According to DFT-PBEsol, Ba2PdSe [R-3m] has a volume of the conventional unit cell (hexagonal axes) of 412.8 Å³ and a number of atoms in the cell of 12.
At the SevenNet-0 (machine-learned potential) level, Ge3TiO8 [No. 10] shows a volume of the conventional unit cell (12 atoms) of 120.1 Å³.
At the DFT-PBEsol level, Ru2Ni [No. 12] shows a volume of the conventional unit cell of 149.7 Å³ and a number of atoms in the cell of 12.
According to PET-OMat-S (machine-learned potential), HfTi3NbN5 [No. 107] has a volume of the conventional unit cell (20 atoms) of 208.5 Å³ and a volume per atom of 10.42 Å³.
At the DFT-PBEsol level, La2Y2Sn2O [I4/mmm] shows a volume of the conventional unit cell (Z = 2) of 363.4 Å³.
According to PET-MAD-S 1.6+D3(BJ) (machine-learned potential), Te2Se [No. 160] has a volume of the conventional unit cell (hexagonal axes, Z = 3) of 275.6 Å³.
At the DFT-PBEsol level, TaAl2O4 [No. 74] shows a volume of the conventional unit cell of 284.8 Å³ and a number of formula units Z of 4.
At the DFT-r2SCAN level, PrNiTeO6 [No. 163] shows a volume of the conventional unit cell (18 atoms) of 233.3 Å³.
At the DFT-PBEsol level, ZrPtGeSi [No. 6] shows a volume of the conventional unit cell (8 atoms) of 135.3 Å³ and a volume per atom of 16.91 Å³.
According to DFT-PBEsol, CaPdAs [No. 187] has a volume of the conventional unit cell of 61.63 Å³ and a number of atoms in the cell of 3.
According to PET-OMat-S (machine-learned potential), K2NaAlAs2 [No. 72] has a volume of the conventional unit cell of 672.1 Å³, a number of atoms in the cell of 24 and a volume per atom of 28.00 Å³.
At the DFT-PBEsol level, RbPbBi [P63mc] shows a volume of the conventional unit cell of 247.8 Å³ and a number of atoms in the cell of 6.
At the DFT-PBEsol level, TiTa4Cr5 [No. 123] shows a volume of the conventional unit cell (10 atoms) of 141.9 Å³.
At the DFT-r2SCAN level, La2AsTe [No. 166] shows a volume of the conventional unit cell (hexagonal axes) of 383.4 Å³ and a number of formula units Z of 3.
According to DFT-PBEsol, TiNbAl2 [No. 139] has a volume of the conventional unit cell of 128.2 Å³, a number of formula units Z of 2 and a volume per atom of 16.02 Å³.
According to SevenNet-l3i5 (machine-learned potential), HfSnO4 [R-3m] has a volume of the conventional unit cell (hexagonal axes, Z = 3) of 201.0 Å³.
At the vdW-DF2 level, KCuH3 [No. 139] shows a volume of the conventional unit cell (Z = 4) of 275.3 Å³.
At the vdW-DF-C09 level, Ba2BiTaO6 [No. 14] shows a volume of the conventional unit cell of 312.6 Å³ and a number of formula units Z of 2.
At the DFT-r2SCAN level, LaYGeSe [No. 160] shows a volume of the conventional unit cell (hexagonal axes, 12 atoms) of 331.1 Å³.
At the r²SCAN+rVV10 level, cubic CdSe [No. 216] shows a volume of the conventional unit cell (Z = 4) of 227.1 Å³.
At the r²SCAN+rVV10 level, CaAlGeH [No. 156] shows a volume of the conventional unit cell of 70.08 Å³ and a number of formula units Z of 1.
According to DFT-PBEsol, ZrWC [No. 132] has a volume of the conventional unit cell of 156.7 Å³ and a number of formula units Z of 4.
According to EAM (force field), Fe3Mo3Co [No. 107] has a volume of the conventional unit cell of 187.0 Å³ and a number of atoms in the cell of 14.
According to r²SCAN+rVV10, C16H17NO3S2 [No. 2] has a volume of the conventional unit cell (Z = 2) of 739.4 Å³.